DFT results

With Boltzmann equation in PET-MAD, on a structure that the potential relaxed and DFT didn't, we obtain for La2GeS (space group I41/amd, No. 141) (temperature: 300) (remark: without scattering by electrons; metallic, and in good metals electrons carry most of the heat; the lattice part leaves out scattering by electrons, so may be too high) a lattice thermal conductivity along b at 300 K by the Boltzmann equation in a learned potential of 4.75 W/(m K) and a lattice thermal conductivity along c at 300 K by the Boltzmann equation in a learned potential of 3.99 W/(m K).